compound & symmetry & theory & remark & magnetic moment [μB/formula unit] \\
\hline
Gd2W4O15 & P21/c & r2SCAN+U & the magnetic order is undecided & 0.00 \\
LaDyO2Cl2 & P4mm & r2SCAN+rVV10 & 4f moments left out & 0.00 \\
Cr3Al4 & I4/mmm & SCAN & other calculations of this phase find no net moment & 2.06 \\
Co2Pt2Ni & Imm2 & r2SCAN & another spin order may be lower & 5.31 \\
Ga2NbO5 & P21/m & r2SCAN & the magnetic order is undecided & 1.00 \\
Sr3YS4 & R-3m & r2SCAN & - & 0.00 \\
VIr2 & I41/amd & optB88-vdW & - & 0.23 \\
LiLaAu4O8 & I-4 & r2SCAN & - & 0.00 \\
Li4GdUO6 & C2 & r2SCAN+U & - & 0.00 \\
SrMg4Sn2 & P42/mnm & r2SCAN+rVV10 & - & 0.00 \\
Ti2CuZn & P4/mmm & r2SCAN & - & 0.00 \\
SbB7O12 & P1 & r2SCAN & - & 0.00 \\
anti-Ruddlesden-Popper Sr4Sb2O & - & r2SCAN+rVV10 & - & 0.00 \\
HgV2P4O14 & P-1 & r2SCAN & - & 4.01 \\
Zr15V2W31O128 & R3 & r2SCAN & - & 0.00 \\
LaAcAg2As4 & Cm & r2SCAN+rVV10 & - & 0.00 \\
BaY2CoO5 & Pnma & HSE06 & - & 0.00 \\
Mg3W2O10 & P-1 & r2SCAN+U & the magnetic order is undecided & 1.00 \\
Cs2MgAs2 & P3121 & r2SCAN & - & 0.00 \\
Zr2Se & P63/mmc & r2SCAN & - & 0.00 \\
BeGa2GeN4 & Pna21 & r2SCAN & - & 0.00 \\
AgZnInTe3 & C222 & r2SCAN & - & 0.00 \\
cubic SrRuO3 & - & PBE & - & 1.90 \\
AgZn2InSe4 & I-4 & r2SCAN & - & 0.00 \\
FeSc2AlO6 & R3 & HSE06 & the magnetic order is undecided & 5.0 \\
La2Ir2Ga & Cmce & r2SCAN & - & 0.00 \\
La2CrO6 & P-1 & r2SCAN & - & 0.00 \\
Rb4Pa3US12 & Im-3m & r2SCAN+rVV10 & - & 0.00 \\
C14 MgIr2 & - & r2SCAN & - & 0.00 \\
MgRuSb & F-43m & r2SCAN & - & 0.00 \\
Ti7Tc3O20 & I41md & r2SCAN+U & - & 3.0 \\
NaC6 & P6/mmm & r2SCAN+rVV10 & - & 0.00 \\